DFT results

tetragonal Pt4NiCd (P4/mmm, No. 123); DFT-LDA; cell volume V (6 atoms): 86.52 Å³
rhombohedral LiAlSn2O6 (R3, No. 146); SevenNet-l3i5 (machine-learned potential); volume of the unit cell (hexagonal axes, 30 atoms): 328.0 Å³